r2SCAN meta-GGA gives hexagonal Mg3PdPt2Y3 (#189) a volume-normalised absorption cross-section of a small spherical particle in water over 400–700 nm of 25 μm²/μm³ and a volume-normalised absorption cross-section of a small spherical particle in water over 700–1350 nm of 6.2 μm²/μm³.
r2SCAN meta-GGA predicts that tetragonal Cu4Ti3 (#139) has a volume-normalised absorption cross-section of a small spherical particle in water over 400–700 nm of 14 μm²/μm³ and a volume-normalised absorption cross-section of a small spherical particle in water over 700–1350 nm of 3.8 μm²/μm³.
r2SCAN meta-GGA predicts that tetragonal Ga2PdRh (#123) has a volume-normalised absorption cross-section of a small spherical particle in water over 400–700 nm of 18 μm²/μm³ and a volume-normalised absorption cross-section of a small spherical particle in water over 700–1350 nm of 7.0 μm²/μm³.
r2SCAN meta-GGA gives tetragonal Ir2NbNi (#123) a volume-normalised absorption cross-section of a small spherical particle in water over 400–700 nm of 6.5 μm²/μm³ and a volume-normalised absorption cross-section of a small spherical particle in water over 700–1350 nm of 2.3 μm²/μm³.
r2SCAN meta-GGA gives tetragonal MgPd5Zr4 (#123) a volume-normalised absorption cross-section of a small spherical particle in water over 400–700 nm of 28 μm²/μm³ and a volume-normalised absorption cross-section of a small spherical particle in water over 700–1350 nm of 4.1 μm²/μm³.
r2SCAN meta-GGA predicts that monoclinic AuBa2Pd2 (#12) has a volume-normalised absorption cross-section of a small spherical particle in water over 400–700 nm of 19 μm²/μm³ and a volume-normalised absorption cross-section of a small spherical particle in water over 700–1350 nm of 8.1 μm²/μm³.
r2SCAN meta-GGA gives Zr4PtCu (Cmmm) a volume-normalised absorption cross-section of a small spherical particle in water over 400–700 nm of 14 μm²/μm³ and a volume-normalised absorption cross-section of a small spherical particle in water over 700–1350 nm of 4.1 μm²/μm³.
r2SCAN+rVV10 gives monoclinic ScTe3Zr (#12) a volume-normalised absorption cross-section of a small spherical particle in water over 400–700 nm of 15 μm²/μm³ and a volume-normalised absorption cross-section of a small spherical particle in water over 700–1350 nm of 7.7 μm²/μm³.
r2SCAN meta-GGA predicts that orthorhombic OSiZr3 (#63) has a volume-normalised absorption cross-section of a small spherical particle in water over 400–700 nm of 16 μm²/μm³ and a volume-normalised absorption cross-section of a small spherical particle in water over 700–1350 nm of 5.5 μm²/μm³.
r2SCAN meta-GGA gives cubic AlMn2V (#225) a volume-normalised absorption cross-section of a small spherical particle in water over 400–700 nm of 12 μm²/μm³ and a volume-normalised absorption cross-section of a small spherical particle in water over 700–1350 nm of 5.6 μm²/μm³.
r2SCAN+rVV10 predicts that monoclinic PdSb2Sr2 (#12) has a volume-normalised absorption cross-section of a small spherical particle in water over 400–700 nm of 15 μm²/μm³ and a volume-normalised absorption cross-section of a small spherical particle in water over 700–1350 nm of 4.4 μm²/μm³.
r2SCAN meta-GGA gives Sc4Ru2Cu (R-3m) a volume-normalised absorption cross-section of a small spherical particle in water over 400–700 nm of 16 μm²/μm³ and a volume-normalised absorption cross-section of a small spherical particle in water over 700–1350 nm of 4.7 μm²/μm³.
r2SCAN meta-GGA gives monoclinic AgCuSe4 (#13) a volume-normalised absorption cross-section of a small spherical particle in water over 400–700 nm of 15 μm²/μm³ and a volume-normalised absorption cross-section of a small spherical particle in water over 700–1350 nm of 8.0 μm²/μm³.
r2SCAN meta-GGA predicts that tetragonal AgAu2Mg3Sc2 (#115) has a volume-normalised absorption cross-section of a small spherical particle in water over 400–700 nm of 24 μm²/μm³ and a volume-normalised absorption cross-section of a small spherical particle in water over 700–1350 nm of 6.3 μm²/μm³.
r2SCAN meta-GGA gives rhombohedral Ba2CuGaZn6 (#166) a volume-normalised absorption cross-section of a small spherical particle in water over 400–700 nm of 17 μm²/μm³ and a volume-normalised absorption cross-section of a small spherical particle in water over 700–1350 nm of 4.8 μm²/μm³.
r2SCAN meta-GGA gives tetragonal CuGa4Y5 (#123) a volume-normalised absorption cross-section of a small spherical particle in water over 400–700 nm of 14 μm²/μm³ and a volume-normalised absorption cross-section of a small spherical particle in water over 700–1350 nm of 3.7 μm²/μm³.
r2SCAN meta-GGA predicts that hexagonal Hf2In (#194) has a volume-normalised absorption cross-section of a small spherical particle in water over 400–700 nm of 13 μm²/μm³ and a volume-normalised absorption cross-section of a small spherical particle in water over 700–1350 nm of 5.4 μm²/μm³.
r2SCAN meta-GGA predicts that monoclinic Pt4Rh3Ru2 (#12) has a volume-normalised absorption cross-section of a small spherical particle in water over 400–700 nm of 7.1 μm²/μm³ and a volume-normalised absorption cross-section of a small spherical particle in water over 700–1350 nm of 1.5 μm²/μm³.
r2SCAN meta-GGA predicts that tetragonal In2LaMg (#123) has a volume-normalised absorption cross-section of a small spherical particle in water over 400–700 nm of 21 μm²/μm³ and a volume-normalised absorption cross-section of a small spherical particle in water over 700–1350 nm of 3.2 μm²/μm³.
r2SCAN meta-GGA gives IrNb4S8 (P63/mmc) a volume-normalised absorption cross-section of a small spherical particle in water over 400–700 nm of 9.2 μm²/μm³ and a volume-normalised absorption cross-section of a small spherical particle in water over 700–1350 nm of 4.9 μm²/μm³.
r2SCAN meta-GGA predicts that hexagonal InLaMg (#189) has a volume-normalised absorption cross-section of a small spherical particle in water over 400–700 nm of 18 μm²/μm³ and a volume-normalised absorption cross-section of a small spherical particle in water over 700–1350 nm of 3.4 μm²/μm³.
r2SCAN meta-GGA gives hexagonal PdSe2Ti6 (#189) a volume-normalised absorption cross-section of a small spherical particle in water over 400–700 nm of 14 μm²/μm³ and a volume-normalised absorption cross-section of a small spherical particle in water over 700–1350 nm of 3.8 μm²/μm³.
r2SCAN meta-GGA predicts that Hf6RhTe2 (P-62m) has a volume-normalised absorption cross-section of a small spherical particle in water over 400–700 nm of 13 μm²/μm³ and a volume-normalised absorption cross-section of a small spherical particle in water over 700–1350 nm of 3.9 μm²/μm³.
r2SCAN meta-GGA gives tetragonal Cr2Ge2Th (#139) a volume-normalised absorption cross-section of a small spherical particle in water over 400–700 nm of 10 μm²/μm³ and a volume-normalised absorption cross-section of a small spherical particle in water over 700–1350 nm of 3.5 μm²/μm³.
r2SCAN meta-GGA predicts that orthorhombic GaNb2Rh (#47) has a volume-normalised absorption cross-section of a small spherical particle in water over 400–700 nm of 11 μm²/μm³ and a volume-normalised absorption cross-section of a small spherical particle in water over 700–1350 nm of 4.8 μm²/μm³.
r2SCAN meta-GGA predicts that η2-AlCu has a volume-normalised absorption cross-section of a small spherical particle in water over 400–700 nm of 11 μm²/μm³ and a volume-normalised absorption cross-section of a small spherical particle in water over 700–1350 nm of 6.3 μm²/μm³.
r2SCAN+rVV10 predicts that rhombohedral AgCl12Cs4Sb2 (#166) has a volume-normalised absorption cross-section of a small spherical particle in water over 400–700 nm of 1.1 μm²/μm³ and a volume-normalised absorption cross-section of a small spherical particle in water over 700–1350 nm of 3.0 μm²/μm³.
r2SCAN meta-GGA predicts that tetragonal CaMg2 (#139) has a volume-normalised absorption cross-section of a small spherical particle in water over 400–700 nm of 20 μm²/μm³ and a volume-normalised absorption cross-section of a small spherical particle in water over 700–1350 nm of 3.9 μm²/μm³.
r2SCAN meta-GGA predicts that orthorhombic AgAu2Sn2 (#71) has a volume-normalised absorption cross-section of a small spherical particle in water over 400–700 nm of 9.9 μm²/μm³ and a volume-normalised absorption cross-section of a small spherical particle in water over 700–1350 nm of 2.4 μm²/μm³.
r2SCAN meta-GGA gives Sc3TiC2S2 (P3m1) a volume-normalised absorption cross-section of a small spherical particle in water over 400–700 nm of 12 μm²/μm³ and a volume-normalised absorption cross-section of a small spherical particle in water over 700–1350 nm of 3.9 μm²/μm³.
r2SCAN meta-GGA predicts that SrCa2MgPd (P4/mmm) has a volume-normalised absorption cross-section of a small spherical particle in water over 400–700 nm of 50 μm²/μm³ and a volume-normalised absorption cross-section of a small spherical particle in water over 700–1350 nm of 7.1 μm²/μm³.
r2SCAN meta-GGA predicts that Mg7Zn (I4/mmm) has a volume-normalised absorption cross-section of a small spherical particle in water over 400–700 nm of 4.4 μm²/μm³ and a volume-normalised absorption cross-section of a small spherical particle in water over 700–1350 nm of 1.1 μm²/μm³.